With PET-MAD-S 1.6 (machine-learned potential), we obtain for MgZn3S4 (P3m1) a unit cell volume of 162.9 Å³, a number of formula units Z of 1 and a volume per atom of 20.36 Å³.
With PET-OMAD-S+D3(BJ) (machine-learned potential), we obtain for orthorhombic CuCd$_{2}$GaSe$_{4}$ (Pmn2$_{1}$, #31) a unit cell volume (16 atoms) of 380.8 Å³.
With r²SCAN, we obtain for GeV2S4 (C2/m) a unit cell volume of 255.5 Å³ and a number of atoms in the cell of 14.
With PBEsol, we obtain for YCoFeSi2 (I-4m2) a unit cell volume (Z = 2) of 144.1 Å³.
Calculations on MgRh2Al (P4/mmm) with mBEEF yield a unit cell volume (4 atoms) of 54.85 Å³ and a volume per atom of 13.71 Å³.
Calculations on In2GeS (I-42d) with MACE-MPA-0 (machine-learned potential) yield a unit cell volume of 455.1 Å³ and a number of atoms in the cell of 16.
Calculations on tetragonal ScTaO$_{4}$ (scandium tantalate) (I4$_{1}$md, #109) with MACE-MPA-0 (machine-learned potential) yield a unit cell volume of 293.1 Å³, a number of atoms in the cell of 24 and a volume per atom of 12.21 Å³.
With optB86b-vdW, we obtain for Au3Ga (Immm) a unit cell volume of 138.1 Å³ and a number of formula units Z of 2.
Calculations on trigonal In$_{2}$Ga$_{2}$SSe$_{3}$ (P3m1, #156) with PBE+D4 (remark: doubtful: the cell isn't fully relaxed) yield a unit cell volume of 208.1 Å³ and a number of formula units Z of 1.
With PET-OMAD-S (machine-learned potential), we obtain for orthorhombic PtPdSi$_{2}$ (Pmc2$_{1}$, #26) a unit cell volume of 117.6 Å³, a number of atoms in the cell of 8 and a volume per atom of 14.70 Å³.
Calculations on trigonal BiW$_{2}$S$_{4}$Cl$_{3}$ (P312, #149) with r²SCAN yield a unit cell volume (Z = 2) of 489.4 Å³.
Calculations on W3Ni (Pm-3m) with TPSS yield a unit cell volume (4 atoms) of 58.68 Å³ and a volume per atom of 14.67 Å³.
Calculations on Pt2Al3 (P-3m1) with LAK yield a unit cell volume (Z = 1) of 80.69 Å³.
Calculations on monoclinic Cu$_{4}$MnSi$_{2}$S$_{7}$ (C2, #5) with HSE06 yield a unit cell volume (Z = 2) of 514.4 Å³.
With r²SCAN, we obtain for tetragonal SrCu$_{6}$Ge$_{2}$ (P4/mmm, #123) a unit cell volume (Z = 1) of 138.6 Å³.
With HSE06, we obtain for tetragonal AuPt$_{3}$ (I4/mmm, #139) a unit cell volume of 125.5 Å³, a number of atoms in the cell of 8 and a volume per atom of 15.69 Å³.